Calculated properties

crystal & space group & theory & remark & result \\
\hline
orthorhombic HfLa$_{2}$N$_{5}$V & Cmc2$_{1}$, no. 36 & DFT (r2SCAN) & - & elastic modulus c$_{44}$ 72.8 GPa; elastic modulus c$_{55}$ 50.8 GPa; elastic modulus c$_{66}$ 95.7 GPa \\
cubic CuS$_{8}$V$_{4}$ & F$\bar{4}$3m, no. 216 & DFT (r2SCAN) & - & B$_{0}$ 78 GPa \\
tetragonal NiRuSi$_{2}$Sr & I$\bar{4}$m2, no. 119 & DFT (r2SCAN) & - & enthalpy of formation -0.65 eV atom⁻¹ \\
KSbO3-type Bi$_{3}$O$_{11}$Os$_{3}$ & - & DFT (r2SCAN) & the magnetic order is undecided & site magnetic moment (max.) 0.47 μ_B; saturation magnetic polarisation J$_{s}$ 0.04 T; modulus of the electron spin polarization P(E$_{F}$) 27 %; E(lowest non-FM order) − E(FM) -9 meV per magnetic atom \\
Co4HfNbSi4 & Cmmm & hybrid DFT (HSE06) & - & near-Fermi-level density of states (DOS, window half-width ≈ 0.4 eV) 0.302 states/eV per atom; G$_{H}$ 133.7 GPa; E$_{VRH}$ 333.7 GPa; maximum phonon frequency at Γ (simulation cell) 542.8 cm⁻¹; mixing enthalpy with respect to I4/mmm Co$_{2}$HfSi$_{2}$ and I4/mmm Co$_{2}$NbSi$_{2}$ 4.950 meV per atom; ν$_{H}$ 0.248 \\
Sr2MnHfO6 & C2/m & r2SCAN+U & - & main component V$_{zz}$ of the EFG tensor at Sr -1.24 ×10²¹ V/m²; η$_{Q}$(Sr) 0.49; size of the Sr NMR quadrupolar coupling C$_{Q}$ 9.11 MHz; highest Sr NQR frequency 1.49 MHz; main component V$_{zz}$ of the EFG tensor at Mn 0.099 ×10²¹ V/m²; η$_{Q}$(Mn) 0.60 \\
orthorhombic As$_{6}$Cd$_{2}$Zn & F222, no. 22 & r2SCAN+rVV10 & - & net magnetization 0.00 μB per atom \\
rhombohedral F$_{6}$MnZn$_{2}$ & R3, no. 146 & r2SCAN+U and HSE06 & - & maximum longitudinal piezoelectric stress coefficient 0.22 C m⁻²; maximum longitudinal piezoelectric coefficient d$_{33}$* 3.0 pC/N; maximum shear piezoelectric coefficient d 7.8 pC/N; magnitude of the hydrostatic piezoelectric coefficient d$_{h}$ 2.6 pC/N; highest longitudinal piezoelectric coefficient g 54.0 mV m/N; maximum piezoelectric coupling k² for the thickness mode 1.0 % \\